First-principles data

NaNi₃O₆ [Cm, no. 8] by r²SCAN+U -> volume of the unit cell (Z = 2) 230.2 Å³
MgTi2Sn [P4/mmm] by DFT (LDA) -> volume of the unit cell (Z = 1) 69.97 Å³, volume per atom 17.49 Å³